* ordered Zr0.5Ti0.5NbN2 [Pmmm, no. 47], fixed ZrTiV2N4 cell: HSEsol calculated VBM–CBM gap 0.00 eV
* (001)-oriented Cu1 O16 S2 Sb6 surface [P-1, no. 2], O termination above O and S: r²SCAN+rVV10 sphere-integrated magnetic moment of the topmost copper atoms 0.66 μB
* Mg4Pt5Cu [P4/mmm]: r²SCAN zz component of the Cu electric-field-gradient tensor in its principal axis system -0.57 ×10²¹ V/m², EFG asymmetry (Cu) 0.00, size of the Cu NMR quadrupolar coupling CQ 3.01 MHz, highest nuclear quadrupole resonance frequency of copper 1.51 MHz
* Ag1 F6 Rh1 [P-1, no. 2]: r²SCAN shear elastic modulus 14.1 GPa, E 36.7 GPa, Poisson's ratio (μ) 0.30, crystal density 5.01 g/cm³, bulk modulus of elasticity 29.1 GPa, universal anisotropy index A^U 3.8